Calculated properties

CaRh3SiGe [P-6m2] / optB88-vdW / unit cell volume 101.4 Å³ / number of atoms in the cell 6
Cu₂LaLuO₆ [R32] / r²SCAN-L / unit cell volume (hexagonal axes, Z = 3) 333.2 Å³ / volume per atom 11.11 Å³
Ga₂LiPt [Fm3̄m] / SCAN / unit cell volume 219.4 Å³ / number of atoms in the cell 16
Al₅BHf₃ [R32] / PET-OMat-S (machine-learned potential) / cell volume V (hexagonal axes, Z = 3) 445.5 Å³
GaScN2 [P4/mmm] / DFT-PBE / cell volume 43.32 Å³ / number of formula units Z 1
Co₃Ru₄ [R3̄m] / DFT-r2SCAN / volume of the unit cell (hexagonal axes, 21 atoms) 278.5 Å³
FeNi₅Pd [Imm2] / DFT-PBEsol / cell volume V 156.7 Å³ / number of formula units Z 2
MoO₅Zr [C2/c] / DFT-HSE06 / cell volume V 488.6 Å³ / number of formula units Z 4
Cu₂O₈Pd₃ [C2/m] / r²SCAN+U / cell volume 288.1 Å³ / number of formula units Z 2
AgBSe₂ [I4̄2d] / DFT-PBEsol / unit cell volume 297.5 Å³ / number of formula units Z 4 / volume per atom 18.59 Å³
Na₄Ni₅O₁₀ [P1̄] / r²SCAN+U / volume of the conventional unit cell (Z = 1) 192.8 Å³
Mo₄N₄Ta₅W₃ [P4mm] / DFT-PBE / unit cell volume (Z = 1) 216.0 Å³
Ru₄Ta₂W₃ [P3̄m1] / DFT-PBEsol / unit cell volume (9 atoms) 137.6 Å³
Al₂Fe₃Si₄ [Cmcm] / HISS / unit cell volume 424.1 Å³ / number of formula units Z 4
C₆Ge₅Pb₃ [Cm] / PET-MAD-S 1.6 (machine-learned potential) / unit cell volume (28 atoms) 481.1 Å³
ZnCdS2 [I-42d] / MACE-MPA-0 (machine-learned potential) / cell volume V 367.6 Å³ / number of formula units Z 4 / volume per atom 22.97 Å³
ordered W₀.₅Mo₀.₅PI [P6̄m2] / DFT (LDA) / volume of the conventional unit cell (6 atoms) 117.4 Å³
YZr3C2S2 [P3m1] / PET-MAD-S 1.6 (machine-learned potential) / unit-cell volume 130.5 Å³ / number of formula units Z 1
SSb₄Te₂ [R3̄m] / r²SCAN+rVV10 / volume of the unit cell (hexagonal axes) 638.8 Å³ / number of formula units Z 3 / volume per atom 30.42 Å³
La₂O₆S [C2/c] / DFT-PBE / unit cell volume 504.0 Å³ / number of atoms in the cell 36
InF [Fm-3m] / DFT (LDA) / volume of the unit cell (Z = 4) 151.0 Å³
AuHfMoZr [P4mm] / DFT-HSE06 / volume of the conventional unit cell (Z = 1) 75.90 Å³
As₃BGa₂InP [Cm] / HISS / conventional cell volume 330.0 Å³ / number of atoms in the cell 16 / volume per atom 20.63 Å³
LaRh₄Si₆ [P6̄m2] / DFT-r2SCAN / unit cell volume (Z = 1) 167.5 Å³
Mg₂Pt [P6₂22] / DFT-r2SCAN / conventional cell volume 336.3 Å³ / number of atoms in the cell 18
Be₂OTe [P4̄m2] / DFT-r2SCAN / unit cell volume 54.45 Å³ / number of formula units Z 1 / volume per atom 13.61 Å³
InPtZr [F4̄3m] / DFT (LDA) / conventional cell volume (12 atoms) 250.7 Å³
zinc-blende GaP [F4̄3m] / SevenNet-0 (machine-learned potential) / unit cell volume (8 atoms) 167.1 Å³
Ag₁₆Be₇CdGe₈S₃₂ [I4̄] / r²SCANh / unit cell volume (Z = 2) 2574 Å³
TaNiSi [C2/m] / r²SCAN+rVV10 / volume of the conventional unit cell (12 atoms) 158.5 Å³ / volume per atom 13.20 Å³
ordered Hf₀.₅Zr₀.₅N [R3̄m] / DFT-r2SCAN / volume of the conventional unit cell (hexagonal axes) 142.1 Å³ / number of atoms in the cell 12 / volume per atom 11.84 Å³
AgGa₄ [Ccce] / DFT-PBEsol / unit cell volume 366.1 Å³ / number of formula units Z 4